First-principles data

In2STe2 [Imm2, no. 44]
functional: M11
computed smallest direct gap: 5.982 eV

LiTi2SiO2(10-10) slab [P63/mmc, no. 194]
functional: r2SCAN meta-GGA
work function: 3.52 eV

Ti2Fe3Ge [P63/mmc]
functional: r2SCAN meta-GGA
electrons per atom (filled shells, Ti 3d): 2.9
band centre from the Fermi level (filled shells, Ti 3d): -1.96 eV
electrons per atom (filled shells, Fe 3d): 6.8
band centre from the Fermi level (filled shells, Fe 3d): -2.62 eV
electrons per atom (filled shells, Ge 4s): 1.4
band centre from the Fermi level (filled shells, Ge 4s): -9.89 eV

FeB-type ZrGe
functional: r2SCAN with the coupling to phonons
Sommerfeld coefficient γ in r2SCAN, with any correction for spin-orbit coupling: 0.88 mJ/(mol K²)